[r2SCAN] Hf2NTi (No. 71): median phonon energy weighted by contribution to the resistivity at 77 K = 15 meV
[r2SCAN] Sc2VCo3 (R-3m): median phonon energy weighted by contribution to the resistivity at 77 K = 21 meV
[r2SCAN] LaAg2Si2 (I4/mmm): median phonon energy weighted by contribution to the resistivity at 77 K = 12 meV
[r2SCAN] Ag3O (P-31m): median phonon energy weighted by contribution to the resistivity at 77 K = 9.5 meV
[r2SCAN] Ba2PtIrN2 (Pmmm): median phonon energy weighted by contribution to the resistivity at 77 K = 12 meV
[PBEsol + SOC] GeIr (No. 62): median phonon energy weighted by contribution to the resistivity at 77 K = 6.6 meV
[PBEsol + SOC] CaIn2Pt (No. 63): median phonon energy weighted by contribution to the resistivity at 77 K = 10 meV
[r2SCAN] B2CoMo2 (No. 71): median phonon energy weighted by contribution to the resistivity at 77 K = 24 meV
[r2SCAN] Ti4AlCN2 (P63/mmc): median phonon energy weighted by contribution to the resistivity at 77 K = 29 meV
[r2SCAN] Ge3IrLa (No. 107): median phonon energy weighted by contribution to the resistivity at 77 K = 12 meV
[r2SCAN] ZrMoGe (Pnma): median phonon energy weighted by contribution to the resistivity at 77 K = 18 meV
[r2SCAN] La3Se4 (No. 220): median phonon energy weighted by contribution to the resistivity at 77 K = 8.8 meV
[r2SCAN] NTaZr (No. 129): median phonon energy weighted by contribution to the resistivity at 77 K = 17 meV
[r2SCAN] Mo2Nb3Ta2 (No. 166): median phonon energy weighted by contribution to the resistivity at 77 K = 16 meV
[r2SCAN] φ-AgIn2: median phonon energy weighted by contribution to the resistivity at 77 K = 6.0 meV
[r2SCAN] LaMg4Cu (P-62m): median phonon energy weighted by contribution to the resistivity at 77 K = 10 meV
[r2SCAN] Ag2Ca (No. 74): median phonon energy weighted by contribution to the resistivity at 77 K = 7.0 meV
[r2SCAN] NiAs-type PdTe: median phonon energy weighted by contribution to the resistivity at 77 K = 9.0 meV
[r2SCAN] Ir8Ni (No. 139): median phonon energy weighted by contribution to the resistivity at 77 K = 17 meV
[PBEsol + SOC] Au3In3Sr (No. 59): median phonon energy weighted by contribution to the resistivity at 77 K = 6.2 meV